First-principles data

At the r²SCAN+rVV10 level, Fm-3m Cu(111) on Fm-3m MgO(100) shows a shortest nearest-neighbour distance across the interface of 2.41 Å and an interface dipole potential of 1.81 eV. According to r²SCAN+rVV10, ScGe2(010) (Cmcm)/MgCN2(01-12) (R-3m) has a shortest nearest-neighbour distance across the interface of 2.41 Å and an interface dipole potential of 0.554 eV. According to r²SCAN+rVV10, MoP2(010) (Cmc2_1)/ZnO(10-10) (P6_3mc) has a shortest nearest-neighbour distance across the interface of 1.67 Å and an interface dipole potential of 0.57 eV. At the r²SCAN+rVV10 level, P6/mmm TaB2(10-11) on Pbca PdSe2(001) shows a shortest nearest-neighbour distance across the interface of 2.02 Å and an interface dipole potential of -0.358 eV.